DFT results

Crystal & Symmetry & Functional & Result \\
\hline
Y$_{2}$MgIr$_{2}$ & Immm, no. 71 & DFT-r2SCAN & ε$_{2}$ at 0.5 eV excluding the intraband (Drude) term 33; ε$_{2}$ at 0.75 eV excluding the intraband (Drude) term 38; ε$_{2}$ at 1 eV excluding the intraband (Drude) term 28; ε$_{2}$ at 1.25 eV excluding the intraband (Drude) term 21; ε$_{2}$ at 1.5 eV excluding the intraband (Drude) term 20; ε$_{2}$ at 2 eV excluding the intraband (Drude) term 15 \\
Hf$_{3}$Ru$_{2}$Pt & P4/mmm, no. 123 & DFT-r2SCAN & ε$_{2}$ at 0.5 eV excluding the intraband (Drude) term 57; ε$_{2}$ at 0.75 eV excluding the intraband (Drude) term 36; ε$_{2}$ at 1 eV excluding the intraband (Drude) term 25; ε$_{2}$ at 1.25 eV excluding the intraband (Drude) term 24; ε$_{2}$ at 1.5 eV excluding the intraband (Drude) term 18; ε$_{2}$ at 2 eV excluding the intraband (Drude) term 15 \\
Hf$_{2}$OsH$_{2}$ & I4/mmm, no. 139 & DFT-r2SCAN & ε$_{2}$ at 3 eV excluding the intraband (Drude) term 14; ε$_{2}$ at 5 eV excluding the intraband (Drude) term 14 \\
Y9In3C2 & P-3m1 & DFT-r2SCAN & ε$_{2}$ at 3 eV excluding the intraband (Drude) term 13; ε$_{2}$ at 5 eV excluding the intraband (Drude) term 8.8 \\
Y$_{4}$RhGa$_{12}$ & Im$\bar{3}$m, no. 229 & DFT-r2SCAN & ε$_{2}$ at 3 eV excluding the intraband (Drude) term 18; ε$_{2}$ at 5 eV excluding the intraband (Drude) term 8.4 \\
Nb$_{2}$CoAl$_{3}$ & P6$_{3}$/mmc, no. 194 & DFT-r2SCAN & ε$_{2}$ at 3 eV excluding the intraband (Drude) term 18; ε$_{2}$ at 5 eV excluding the intraband (Drude) term 8.3 \\
YMgAu$_{4}$Ga$_{2}$ & R$\bar{3}$m, no. 166 & DFT-r2SCAN & ε$_{2}$ at 0.5 eV excluding the intraband (Drude) term 102; ε$_{2}$ at 0.75 eV excluding the intraband (Drude) term 72; ε$_{2}$ at 1 eV excluding the intraband (Drude) term 53; ε$_{2}$ at 1.25 eV excluding the intraband (Drude) term 35; ε$_{2}$ at 1.5 eV excluding the intraband (Drude) term 21; ε$_{2}$ at 2 eV excluding the intraband (Drude) term 11 \\
Nb$_{2}$IrZn & Pmmm, no. 47 & DFT-r2SCAN & ε$_{2}$ at 3 eV excluding the intraband (Drude) term 20; ε$_{2}$ at 5 eV excluding the intraband (Drude) term 12 \\
TaV$_{4}$W$_{3}$ & Pmmm, no. 47 & DFT-r2SCAN & ε$_{2}$ at 0.5 eV excluding the intraband (Drude) term 70; ε$_{2}$ at 0.75 eV excluding the intraband (Drude) term 24; ε$_{2}$ at 1 eV excluding the intraband (Drude) term 20; ε$_{2}$ at 1.25 eV excluding the intraband (Drude) term 21; ε$_{2}$ at 1.5 eV excluding the intraband (Drude) term 20; ε$_{2}$ at 2 eV excluding the intraband (Drude) term 24 \\
Ba$_{2}$ScPt$_{4}$Sn$_{3}$ & P$\bar{4}$m2, no. 115 & DFT-r2SCAN & ε$_{2}$ at 3 eV excluding the intraband (Drude) term 8.8; ε$_{2}$ at 5 eV excluding the intraband (Drude) term 6.2 \\
RbAg$_{5}$Se$_{3}$ & P4/nbm, no. 125 & DFT-r2SCAN & ε$_{2}$ at 0.5 eV excluding the intraband (Drude) term 3.1; ε$_{2}$ at 0.75 eV excluding the intraband (Drude) term 2.6; ε$_{2}$ at 1 eV excluding the intraband (Drude) term 2.3; ε$_{2}$ at 1.25 eV excluding the intraband (Drude) term 2.3; ε$_{2}$ at 1.5 eV excluding the intraband (Drude) term 3.1; ε$_{2}$ at 2 eV excluding the intraband (Drude) term 3.5 \\
La$_{3}$AgAl$_{3}$ & C2/m, no. 12 & DFT-r2SCAN & ε$_{2}$ at 3 eV excluding the intraband (Drude) term 10; ε$_{2}$ at 5 eV excluding the intraband (Drude) term 6.4 \\